First-principles data

1T-zirconium disulfide (P-3m1), mobile holes (h⁺) by HSE06 + spin-orbit coupling => thermopower at 900 K for a doping level of 1e+18 cm⁻³ 690 μV/K, thermopower at 900 K for a doping level of 1e+19 cm⁻³ 492 μV/K, thermopower at 900 K for a doping level of 1e+20 cm⁻³ 296 μV/K, thermopower at 900 K for a doping level of 1e+21 cm⁻³ 130 μV/K
BiO(IO3) (bismuth oxyiodate) (Pca2_1), Cl_{O} defect, 4a position, fractional coordinates 0.15, 0.7, 0.23, equilibrated with the crystal's decomposition phases by r2SCAN+rVV10 with HSE06 band edges => defect formation energy ΔHD,q (q = +1, EF = EV) 0.54 eV, defect formation energy ΔHD,q (q = 0, EF = EV) 3.17 eV, defect formation energy ΔHD,q (q = -1, EF = EV) 5.56 eV
ζ-Fe2N-type ditungsten carbide (101)/cubic Sc3InN(110) junction by r2SCAN+rVV10 => work per unit area to separate the interface into two free surfaces 3.80 J m⁻², minimum atom–atom distance between film and substrate 2.21 Å, contact potential difference (CPD) 1.41 eV
O-Zr-Al glass (18.2 at.% Zr and 18.2 at.% Al, balance O), Si_{Al} defect, avg. over sites by DFT-HSE06 (remark: this method missed its lab check; a learned potential made the glass; only 3 of 6 sites gave a value) => vertical (Franck–Condon) -1 → 0 transition level above the VBM 1.70 eV, E_CBM − ε_vert(-1→0) 3.65 eV
Ti3Ru3GeSi2 (P-62m) by PET-OMat-S (machine-learned potential) => formation enthalpy -0.73 eV/atom
mercury phosphide HgP2 (Pna2_1) by DFT-PBEsol => lowest zone-center optical phonon frequency (negative if imaginary) 41.73 1/cm, average electronic part of the relative permittivity 13.23, directionally averaged long-wavelength refractive index 3.637
Sr3SnTe4 (P4/mmm) by HSE06 + spin-orbit coupling => thermopower S (undoped, T = 600 K) 16 μV/K, thermopower S (undoped, T = 900 K) -18 μV/K
Nb3Cr5 intermetallic (Cmmm) by PET-OMat-S (machine-learned potential) (remark: without LO-TO splitting) => maximum zone-center phonon frequency (no LO-TO splitting) 293 1/cm
Hf2PdGa intermetallic (Fm-3m) by vdW-DF3-opt2 => density of states within about 0.2 eV of the Fermi energy 1.236 states/eV per atom
Cs3KIrSi22 (P42/mmc) by DFT-r2SCAN => formation enthalpy -0.05 eV/atom
At2BaH2O2Zn (Cm) by DFT-PBEsol => lowest zone-center optical phonon frequency (negative if imaginary) -104.3 1/cm, average electronic part of the relative permittivity 4.384, directionally averaged long-wavelength refractive index 2.094
lithium bismuth neptunium sulfide LiBiNpS4 (Imma) by r2SCAN+rVV10 => Np spin moment magnitude (with SOC) 2.79 μB
Ta3Ru5 (Cmmm) by DFT-r2SCAN => elastic stiffness C11 387 GPa, elastic stiffness C12 227 GPa, elastic stiffness C13 236 GPa, elastic stiffness C22 400 GPa, elastic stiffness C23 208 GPa, elastic stiffness C33 402 GPa
Br5Mn2PbSeTl (P2_1/m) by r2SCAN+U+rVV10 => maximum atomic magnetic moment μ_max 4.52 μB, volume magnetization μ0M 0.00 T, energy of the lowest non-ferromagnetic order relative to the ferromagnetic state -1 meV per magnetic atom
ScHfNiSi2 (C2/m) by DFT-r2SCAN => DOS(EF) (with SOC) 0.40 per eV per atom, binding energy per atom relative to free atoms (SOC included) 5.68 eV/atom
ordered HgSe0.5S0.5 (P3_121) by r2SCAN+rVV10 => total magnetic moment per atom 0.00 μB per atom
barium hafnium hydride BaHfH6 (P2/c) by DFT-r2SCAN => electron effective mass along an axis tilted 10 degrees from [10−1] 0.77 m0, me*[010] 0.96 m0, electron effective mass along an axis tilted 11 degrees from [101] 1.8 m0
zinc nickel oxide ZnNi3O7 (R-3) by r2SCAN+U (remark: without LO-TO splitting) => maximum zone-center phonon frequency (no LO-TO splitting) 709 1/cm
francium rubidium oxide FrRb7O3 (P3m1) by r2SCAN+rVV10 => layer thickness between outermost atomic planes 3.13 Å, layer strain upon isolation from the bulk 1.6 %, bulk interlayer spacing 7.79 Å, distance of closest approach between atoms of different layers 5.14 Å
LaTiO2N (lanthanum titanium oxynitride) (I2_12_12_1) by r2SCANh => total magnetic moment per atom 0.00 μB per atom
WPt5 (P4/mmm) by MACE-MPA-0 (machine-learned potential) => max. Γ phonon freq. (computed cell) 161.7 1/cm
CaZnSn intermetallic (P6_3/mmc) by HSE06 + spin-orbit coupling => Seebeck coefficient Sa of the undoped material at room temperature -36 μV/K, Seebeck coefficient Sa of the undoped material at 600 K -53 μV/K, Seebeck coefficient Sa of the undoped material at 900 K -57 μV/K, Seebeck coefficient along c at zero doping and T = 600 K -69 μV/K, Seebeck coefficient along c at zero doping and T = 900 K -103 μV/K
C8H12FeK2N12 (R-3) by r2SCAN+rVV10 => conduction-band effective mass 5.80 m0
O12TeY6 (R-3) by DFT-r2SCAN => √⟨u²⟩ per Cartesian component for Y at 298 K 0.064 Å, √⟨u²⟩ per Cartesian component for Te at 298 K 0.051 Å, √⟨u²⟩ per Cartesian component for O at 298 K 0.076 Å
LaTa3O9 (C2/m) by DFT-r2SCAN => shortest Ta–O distance 1.89 Å, shortest La–O distance 2.61 Å
magnesium gadolinium iron oxide MgGd2FeO6 (C2/m), at 6 gigapascals by PET-OMat-S (machine-learned potential) => volume 10.9 Å3/atom
SeTe2Zn3 (Cc) by DFT-HSE06 => total magnetic moment per atom 0.00 μB per atom
RbIn2CrBr6 (P21/c) by r2SCAN+U+rVV10 => per-atom electron population of the occupied Rb(4p) states 6.0, centre of gravity of the occupied Rb 4p states with respect to the top of the valence band -10.54 eV, per-atom electron population of the occupied In(5s) states 1.9, centre of gravity of the occupied In 5s states with respect to the top of the valence band -2.41 eV, per-atom electron population of the occupied In(5p) states 0.9, per-atom electron population of the occupied Cr(3d) states 4.5
chalcopyrite copper gallium diselenide (I-42d), Vac_{Cu} defect, at the chemical potential limit most favorable to the defect by r2SCAN with HSE06 band edges => defect formation energy ΔHD,q (q = 0, EF = EV) 0.33 eV, defect formation energy ΔHD,q (q = -1, EF = EV) 0.38 eV
sodium gold fluoride Na6AuF12 (P-1) by DFT-r2SCAN => ΔE to next VB (same spin) 0.07 eV, energy offset to the valence-band maximum of the other spin channel 0.04 eV
Ag3BiMg2O6 (R-3c), (10-11) surface by DFT-r2SCAN (remark: may be polar) => surface energy per unit area 1.17 J m⁻²
Hf4BN3 (Pm-3m) by DFT-r2SCAN => shortest Hf–B distance 2.30 Å, shortest Hf–N distance 2.30 Å